First-principles data

* KIOF$_{4}$ (P1): r2SCAN with spin-orbit coupling VB-edge spin splitting Δ$_{v}$ from r2SCAN 26 meV, r2SCAN spin splitting at the conduction band minimum 177 meV, valley splitting energy at the top of the valence band with the r2SCAN meta-GGA 26 meV
* KNbCl6 (I-4): r2SCAN+rVV10 heat of formation -1.78 eV atom⁻¹
* CsClF$_{2}$ (R$\bar{3}$m): HSE clamped-ion dielectric permittivity ε(∞) 2.36, lowest optical phonon frequency ω$_{opt}$(Γ) 66 1/cm, max. Gamma-point phonon frequency (incl. LO/TO splitting) 601 1/cm
* rock-salt CaSe, -1% (001) biaxial strain: HSE06@PBE theoretical minimum direct band gap 4.059 eV; vs measured: unstrained CaSe (NaCl type, Fm-3m): smallest direct gap = 4.9 eV (single crystal, 2 K, direct gap at X point)
* Ba2SeIBr (P21/m): GGA-PBE total magnetic moment per atom 0.00 μ_B/atom
* Sr$_{4}$SnO$_{6}$ (R$\bar{3}$c): r²SCAN clamped-ion dielectric permittivity ε(∞) 3.63, lowest optical phonon frequency ω$_{opt}$(Γ) 73 1/cm, max. Gamma-point phonon frequency (incl. LO/TO splitting) 569 1/cm
* KVMoO$_{6}$ (Cm): r2SCAN, of the electrons alone real part of the refractive index 1.943, birefringence Δn 0.324
* KNa2Au3Bi2 (R-3m): r2SCAN+rVV10 crystal density 8.54 g/cm3, decomposition energy ΔE$_{d}$ (compound minus competing phases) 3 meV/atom, energy of cohesion 2.83 eV atom⁻¹, DOS(E$_{F}$) 0.01 per eV per atom
* LiSi8 (Imm2): r²SCAN heat of formation 0.06 eV atom⁻¹
* ZnSiN$_{2}$ (R3m), +0.75% (0001) biaxial strain: vdW-DF m$_{e}$* 0.20 m_0
* CoO (C2/m): r2SCAN+U+rVV10 heat of formation -1.12 eV atom⁻¹; vs measured: CoO (cubic, Fm-3m): formation enthalpy = -239.3 kJ/mol (298 K)
* YOs$_{3}$P$_{2}$ (P6/mmm): r²SCAN heat of formation -0.48 eV atom⁻¹
* NaLiSeO$_{4}$ (R$\bar{3}$), temperature: 300: Boltzmann equation in PET-MAD, on a structure that the potential relaxed and DFT didn't phonon ⟨Γ/ω⟩ at room temperature (MLIP, BTE) 10.5 %
* K$_{2}$La$_{3}$Te$_{4}$ (P$\bar{3}$m1): r2SCAN+rVV10 decomposition energy ΔE$_{d}$ (compound minus competing phases) 49 meV/atom, DOS(E$_{F}$) 0.52 per eV per atom
* Si$_{2}$GeSn (P$\bar{4}$m2), (001) in-plane biaxial strain of -1.5%, no out-of-plane cell relaxation: r²SCAN strain energy per atom 6.145 meV/atom, ⟨σ$_{∥}$⟩ (tension positive) -2.718 GPa
* NiCo3GeO8 (R3m): r2SCAN+U heat of formation -1.23 eV atom⁻¹
* Mg(SO$_{3}$F)$_{2}$·2H$_{2}$O (P2$_{1}$/c): r2SCAN+rVV10 heat of formation -1.67 eV atom⁻¹
* K$_{2}$Se$_{3}$ (Cmc2$_{1}$), start: r²SCAN: G₀W₀@r2SCAN minimum direct band gap E$_{g}$ (G0W0 on r2SCAN) 2.17 eV, G₀W₀/r²SCAN gap difference E$_{g}$(direct) − E$_{g}$(fundamental) 0.09 eV
* Y2CuO2 (I4/mmm): GGA-PBEsol crystal density 5.30 g/cm3, DOS(E$_{F}$) 0.21 per eV per atom
* GeSi$_{7}$ (P$\bar{4}$m2), -1% (001) biaxial strain: PBE0 theoretical minimum direct band gap 2.037 eV
* Cs$_{2}$Ag$_{3}$Cl (P$\bar{3}$m1): vdW-DF-cx crystal density 5.04 g/cm3, DOS(E$_{F}$) 0.28 per eV per atom
* Cs$_{3}$Mo$_{2}$F$_{9}$ (P6$_{3}$/mmc): r2SCAN+U heat of formation -2.91 eV atom⁻¹
* Ni$_{4}$Sn$_{3}$P$_{9}$ (R3): r²SCAN heat of formation -0.25 eV atom⁻¹
* Li3(SO4)Br (P63mc): GGA-PBE total magnetic moment per atom 0.00 μ_B/atom